r2SCAN+rVV10 gives titanite-type CaSi2O5 (C2/c) a shear modulus of elasticity of 68 GPa and an elastic modulus of 183 GPa.
r2SCAN+rVV10 predicts that triclinic AsS₅Cl (P1, No. 1) has a m_h* (4° from c) of 0.67 m_0, a hole eff. mass (14° from [11̄0]) of 1.6 m_0 and a hole eff. mass (15° from [110]) of 7.2 m_0.